First-principles data

hexagonal Ca3PtGa3Si2 (space group P-62m) by r2SCAN meta-GGA -> states at the Fermi level 0.28 per eV per atom
monoclinic Bi5Cu2O12 (space group C2/m) by r2SCAN+U -> states at the Fermi level 0.22 per eV per atom
hexagonal InGa3Sn3 (space group P63/m) by r2SCAN meta-GGA -> states at the Fermi level 0.48 per eV per atom
tetragonal La2RuRh3Sb4 (space group P-4m2) by r2SCAN meta-GGA -> states at the Fermi level 0.59 per eV per atom
MoMnFe4 (space group F-43m) by r2SCAN meta-GGA -> states at the Fermi level 0.67 per eV per atom
monoclinic Ti2Pd8Au (space group C2/m) by r2SCAN meta-GGA -> states at the Fermi level 0.58 per eV per atom
tetragonal La2MgRh3Si4 (space group P-4m2) by r2SCAN meta-GGA -> states at the Fermi level 0.58 per eV per atom
Sc4Pt5Al (space group P4/mmm) by r2SCAN meta-GGA -> states at the Fermi level 0.42 per eV per atom
orthorhombic Zr5Ge2Bi2 (space group Cmce) by r2SCAN meta-GGA -> states at the Fermi level 0.61 per eV per atom
tetragonal Zr2Zn2Ga (space group P4/mbm) by r2SCAN meta-GGA -> states at the Fermi level 0.50 per eV per atom
trigonal YPt2CuSi2 (space group P-3m1) by r2SCAN meta-GGA -> states at the Fermi level 0.46 per eV per atom
LaCo2Si (space group P63/mmc) by r2SCAN meta-GGA -> states at the Fermi level 0.80 per eV per atom